{"compound": "Cr2Ti4O11", "space_group": "P-1", "method": "r²SCAN+U", "stiffness coefficient c44 [GPa]": 101, "stiffness coefficient c55 [GPa]": 130, "stiffness coefficient c66 [GPa]": 117, "stiffness coefficient c14 [GPa]": -15.1, "stiffness coefficient c15 [GPa]": 23.7, "stiffness coefficient c16 [GPa]": 39.9}
{"compound": "Sr₂IrCuGa₄", "space_group": "Amm2, No. 38", "method": "DFT (r2SCAN)", "stiffness coefficient c11 [GPa]": 108, "stiffness coefficient c12 [GPa]": 59.8, "stiffness coefficient c13 [GPa]": 33.6, "stiffness coefficient c22 [GPa]": 130, "stiffness coefficient c23 [GPa]": 32.4, "stiffness coefficient c33 [GPa]": 86.7}
{"compound": "HfMnCo₂", "space_group": "Fm3̄m, No. 225", "method": "DFT (r2SCAN)", "stiffness coefficient c11 [GPa]": 246, "stiffness coefficient c12 [GPa]": 127, "stiffness coefficient c44 [GPa]": 102}
{"compound": "C₁₂H₂₂O₄Pb", "space_group": "P1̄, No. 2", "method": "r²SCAN+rVV10", "stiffness coefficient c45 [GPa]": 0.3, "stiffness coefficient c46 [GPa]": -1.5, "stiffness coefficient c56 [GPa]": 0.6}
{"compound": "Y₂RhIrAl₄", "space_group": "Amm2, No. 38", "method": "DFT (r2SCAN)", "stiffness coefficient c44 [GPa]": 29.4, "stiffness coefficient c55 [GPa]": 54.1, "stiffness coefficient c66 [GPa]": 87.3}
{"compound": "Ca₃C₃S", "space_group": "P1, No. 1", "method": "DFT (r2SCAN)", "stiffness coefficient c45 [GPa]": -3.1, "stiffness coefficient c46 [GPa]": -7.6, "stiffness coefficient c56 [GPa]": 5.0}
{"compound": "ZnC₄N₂H₄I₂", "space_group": "P2₁/m, No. 11", "method": "r²SCAN+rVV10", "stiffness coefficient c44 [GPa]": 1.4, "stiffness coefficient c55 [GPa]": 8.8, "stiffness coefficient c66 [GPa]": 14.1, "stiffness coefficient c15 [GPa]": 1.1, "stiffness coefficient c25 [GPa]": -2.3, "stiffness coefficient c35 [GPa]": 0.0}
{"compound": "La3Mg4Ga4", "space_group": "Immm", "method": "DFT (r2SCAN)", "stiffness coefficient c44 [GPa]": 39.3, "stiffness coefficient c55 [GPa]": 47.2, "stiffness coefficient c66 [GPa]": 55.9}
{"compound": "Hf2TiPt4Sb4", "space_group": "I-42m", "method": "DFT (r2SCAN)", "stiffness coefficient c11 [GPa]": 185, "stiffness coefficient c12 [GPa]": 103, "stiffness coefficient c13 [GPa]": 100, "stiffness coefficient c33 [GPa]": 189, "stiffness coefficient c44 [GPa]": 60.0, "stiffness coefficient c66 [GPa]": 66.6}
{"compound": "Ba₆P₂N", "space_group": "P2₁/c, No. 14", "method": "r²SCAN+rVV10", "stiffness coefficient c11 [GPa]": 40.6, "stiffness coefficient c12 [GPa]": 15.1, "stiffness coefficient c13 [GPa]": 16.6, "stiffness coefficient c22 [GPa]": 55.7, "stiffness coefficient c23 [GPa]": 22.5, "stiffness coefficient c33 [GPa]": 33.7}
{"compound": "Cs₄FeO₃", "space_group": "P1̄, No. 2", "method": "r²SCAN+U+rVV10", "stiffness coefficient c44 [GPa]": 7.3, "stiffness coefficient c55 [GPa]": 10.2, "stiffness coefficient c66 [GPa]": 11.6, "stiffness coefficient c14 [GPa]": 1.8, "stiffness coefficient c15 [GPa]": 4.8, "stiffness coefficient c16 [GPa]": -3.6}
{"compound": "MgRhPt₂", "space_group": "Cmmm, No. 65", "method": "DFT (r2SCAN)", "stiffness coefficient c11 [GPa]": 348, "stiffness coefficient c12 [GPa]": 181, "stiffness coefficient c13 [GPa]": 102, "stiffness coefficient c22 [GPa]": 293, "stiffness coefficient c23 [GPa]": 151, "stiffness coefficient c33 [GPa]": 373}
{"compound": "MgFeRhO₄", "space_group": "P4₁22, No. 91", "method": "r²SCAN+U", "stiffness coefficient c11 [GPa]": 286, "stiffness coefficient c12 [GPa]": 140, "stiffness coefficient c13 [GPa]": 151, "stiffness coefficient c33 [GPa]": 284, "stiffness coefficient c44 [GPa]": 76.4, "stiffness coefficient c66 [GPa]": 65.6}
{"compound": "Mg₄PtSn", "space_group": "C2/c, No. 15", "method": "DFT (r2SCAN)", "stiffness coefficient c46 [GPa]": 0.6}
{"compound": "SrAg2GeSe2S2", "space_group": "C2", "method": "DFT (r2SCAN)", "stiffness coefficient c44 [GPa]": 20.3, "stiffness coefficient c55 [GPa]": 16.5, "stiffness coefficient c66 [GPa]": 13.7, "stiffness coefficient c15 [GPa]": -14.1, "stiffness coefficient c25 [GPa]": -2.8, "stiffness coefficient c35 [GPa]": -11.3}
{"compound": "La₃Ag₄Zn₂", "space_group": "C2/m, No. 12", "method": "DFT (r2SCAN)", "stiffness coefficient c11 [GPa]": 85.3, "stiffness coefficient c12 [GPa]": 56.8, "stiffness coefficient c13 [GPa]": 42.5, "stiffness coefficient c22 [GPa]": 108, "stiffness coefficient c23 [GPa]": 55.2, "stiffness coefficient c33 [GPa]": 79.3}